DFT results

According to GGA-PBEsol, CeAg3Bi2 (space group P-3m1) has a formation energy of -0.2 eV atom⁻¹.
According to B3LYP, tetragonal NdAlGe (space group I4<sub>1</sub>md) has a T<sub>D</sub> of 336 K.
At the r²SCAN level, TaNi5Zn4 (space group P4/mmm) shows an interband part of Im ε(ω) at a photon energy of 3 eV of 9.1 and an interband part of Im ε(ω) at a photon energy of 5 eV of 8.9.
At the r²SCAN level, the Mo 3d photoelectron line of copper(II) molybdate-III (space group P-1) (reference: molybdenum, in space group 229) shows a binding energy with respect to the top of the valence band of 230.23 eV, a BE shift of 2.33 eV, an initial-state CLS of 1.17 eV and a BE shift due to core-hole screening of 1.15 eV.